Formula; Symmetry; Theory; Remark; Net moment [μB per formula unit]
MgZnAs₄; P222₁, No. 17; r²SCAN; -; 0.00
ScMnSe3; Pnma; r²SCAN; another spin order may be lower; 4.00
YNi₂Pt₃; Cmmm, No. 65; GGA-PBEsol; -; 0.18
Ge₃Se₄; R3̄m, No. 166; r2SCAN+D3; -; 0.00